Calculated properties

Ta$_{5}$W (P$\bar{3}$m1) / DFT (PBEsol) / unit-cell volume (6 atoms) 103.6 Å³ / volume per atom 17.26 Å³
Ir$_{6}$Y$_{5}$Zr (Immm) / DFT (r2SCAN) / unit-cell volume (24 atoms) 469.7 Å³
Na$_{2}$O$_{4}$SnZn (C2/m) / SevenNet-0 (machine-learned potential) / unit-cell volume 191.0 Å³ / number of atoms in the cell 16 / volume per atom 11.94 Å³
As$_{2}$KLaLi$_{2}$ (C2/m) / DFT (PBEsol) / unit-cell volume 288.6 Å³ / number of atoms in the cell 12 / volume per atom 24.05 Å³
ordered Cd$_{0.2}$Zn$_{0.8}$Se$_{0.6}$Te$_{0.4}$ (Cm) / HISS / unit-cell volume (20 atoms) 519.2 Å³
Li2InGaTe4 (I-4) / DFT (r2SCAN) / unit-cell volume 507.5 Å³ / number of formula units Z 2
Fe$_{2}$RhZr$_{3}$ (P4/mmm) / SevenNet-l3i5 (machine-learned potential) / unit-cell volume 99.86 Å³ / number of formula units Z 1
Au$_{2}$PdTa (Pmmn) / WC / unit-cell volume (8 atoms) 130.7 Å³